Simulation summary

Crystal, Symmetry, Case, Method, Remark, Result
SrPtO3, Cmcm, at 300 K, r2SCAN, -, phonon frequency below which 50% of the heat is carried 98 cm^-1; phonon frequency below which 90% of the heat is carried 223 cm^-1
1L-ZrS3 contacted by Au (110), -, -, r2SCAN+rVV10, -, rigid work of separation 0.711 J m⁻²; interlayer distance 2.60 Å; contact work function 4.99 eV; VL shift on addition of the two-dimensional layer -0.255 eV
CsTbS2, R-3m, "(11-20) surface, 4.1 Å film", PBEsol, -, max. atomic spin moment ms 5.877 μ_B
LaPtInGa2, P4/nmm, -, r2SCAN, -, In 5s orbital occupancy per atom 1.0; occupied In 5s band center relative to the Fermi level -5.86 eV; In 5p orbital occupancy per atom 1.9; occupied In 5p band center relative to the Fermi level -3.73 eV; Ga 4s orbital occupancy per atom 1.1; occupied Ga 4s band center relative to the Fermi level -6.57 eV
Y3Al5O12, -, "N migration by the vacancy mechanism, garnet, on O's site, paired with a vacancy of O, charge -1", r2SCAN, At the highest saddle the closed shell isn't the lowest electronic state; this method missed its lab check, E_mig for diffusion along [1 -1 -1] 3.42 eV
"bcc Li (110) on top of orthorhombic V2C (110), lattice match 2", -, -, r2SCAN+rVV10, -, shortest nearest-neighbor distance across the interface 2.01 Å
tetragonal Ti5Si4 (001) on top of wurtz-stannite AgCd2GaS4 (100), -, -, r2SCAN+rVV10, -, shortest nearest-neighbor distance across the interface 2.40 Å; potential step due to the interface dipole -0.68 eV
Ba2NpMoO6, I4/m, -, r2SCAN+U, -, Mo 4d orbital occupancy per atom 4.0; mean energy of the filled molybdenum 4d states measured from the valence band edge -3.03 eV; O 2p orbital occupancy per atom 4.9; mean energy of the filled oxygen 2p states measured from the valence band edge -3.62 eV
SnAs3Te6, P2_1/m, -, r2SCAN+rVV10, -, density of states at the Fermi energy 0.28 per eV per atom
MgTiRuIr, F-43m, -, r2SCAN, -, wavelength at the reflectance minimum 530 nm; reflectance at the local minimum of the reflection spectrum 46 %
TlAgO2, R-3m, -, r2SCAN, -, real part of the relative permittivity at 633 nm 7.4; absorptive part ε2 of the complex permittivity for 633 nm light 0.82
CrNi15Ge4, P4/mmm, -, r2SCAN + spin-orbit coupling, -, net spin magnetization 0.09 T
Na2AgCuCl5, Cmc21, -, r2SCAN+U, -, magnetic moment 0.11 μ_B/atom
YW2Si2C, P4/mmm, -, r2SCAN, -, shear modulus G 101 GPa; E-modulus 260 GPa; Poisson's ratio σ 0.28; density ρ 9.31 g/cm³; bulk modulus 197 GPa; universal elastic anisotropy index 0.75
sodalite-type Li4Ga3Si3O12Cl, -, -, r2SCAN, -, valence-band separation Ev1 − Ev2 0.00 eV
FeCr3N4, P4/mmm, neutral N vacancy, r2SCAN, -, change in net spin moment caused by a single vacancy 1 μ_B
LaY7O12, C2/c, temp. 300 K, r2SCAN, -, cubic anharmonic force as a percentage of the harmonic force at classical thermal displacements 14; percent of heat-carrying phonon scattering due to four-phonon processes 3; 100 × κC/(κP + κC) 8
In2Ga3As3S3, Pmm2, at 600 K, r2SCAN+rVV10, -, "median phonon group velocity (heat-carrying modes, minimum-κ direction) 1.2 km s⁻¹; median τph (heat carriers, lowest-κ direction) 11 ps"
MgZn2-type KAg2, -, -, r2SCAN, -, imaginary dielectric function ε2 (interband only) at 3 eV 3.3; imaginary dielectric function ε2 (interband only) at 5 eV 2.7
La3Fe2O10, C2/m, -, r2SCAN+U, -, magnetic moment 0.47 μ_B/atom
TiSnTe4, I-4, -, PBEsol, -, arithmetic mean of the Voigt and Reuss shear moduli 6.96 GPa; isotropic Young's modulus in the Voigt–Reuss–Hill (VRH) scheme 18.32 GPa; elastic modulus C11 20.38 GPa; elastic modulus C12 13.69 GPa; elastic modulus C13 14.00 GPa; elastic modulus C33 26.40 GPa
Sr2RuSe4, I4/mmm, -, MACE-MPA-0 (machine-learned potential), -, arithmetic mean of the Voigt and Reuss shear moduli 10.53 GPa; isotropic Young's modulus in the Voigt–Reuss–Hill (VRH) scheme 29.53 GPa; elastic modulus C11 72.81 GPa; elastic modulus C12 49.87 GPa; elastic modulus C13 31.00 GPa; elastic modulus C33 83.26 GPa
Rb2TlF3, C2/m, -, HSE06, -, calculated bandgap 5.16 eV
Na2Cd3Br8, C2/m, temp. 300 K, r2SCAN+rVV10, -, phononic part of the thermal conductivity for heat flow along the crystallographic a axis 0.47 W/mK; κ_lat (b axis) 0.67 W/mK; c-axis phonon thermal conductivity kph 0.72 W/mK
Sr2Ni4GeP3, P4mm, -, r2SCAN, -, unscreened Drude plasma frequency ħω_p 4.49 eV; lowest principal unscreened plasma frequency 3.18 eV; first (lowest) plasmon energy 15.91 eV; LSPR quality factor −ε′/ε″ (λ = 633 nm) 0.50; solar absorptance at zero transmittance 43 %; luminous transmittance of a 10 nm thick film 48 %
GeV3O9, Cc, -, r2SCAN+U, -, calculated bandgap 0.79 eV
tetragonal CuAlS2 (110)/cubic CuCl (110) heterojunction, -, -, r2SCAN+rVV10, this method missed its lab check, VBM of CuAlS2 relative to CuCl -0.45 eV; CBM of CuAlS2 relative to CuCl 0.90 eV
monoclinic tungsten dioxide, -, -, r2SCAN+U, -, K/μ 2.32; longitudinal speed of sound 6.05 km s⁻¹; transverse speed of sound 3.16 km s⁻¹; Debye sound velocity vD 3.54 km s⁻¹; Debye temperature θD 468 K; amorphous limit of the lattice thermal conductivity 1.4 W/mK
C7H11Cl3O, P-1, -, HSE06, -, calculated Eg (direct) 5.02 eV; calculated SOC-corrected band gap 4.99 eV
fluorite-type lanthanum dihydride, -, -, r2SCAN, -, imaginary dielectric function ε2 (interband only) at 3 eV 2.4; imaginary dielectric function ε2 (interband only) at 5 eV 5.0
silver zinc phosphate (AgZnPO4), I-4, "(100) slab, d_slab = 12.8 Å", r2SCAN, -, surface energy γ 0.64 J m⁻²
HfTi2Ru3, P4/mmm, -, r2SCAN, -, total DOS at the Fermi energy calculated with SOC 0.22 per eV per atom; binding energy per atom relative to free atoms (SOC included) 6.43 eV per atom